Computed values

MGGAC gives Ba2Mg2AsSbF2 [P4mm] a mean electron mass of 0.40 m_e. r²SCAN, from the optical spectrum predicts that La3Ir3O11 [Pn-3] has a plasma energy of the free electrons of 0.61 eV.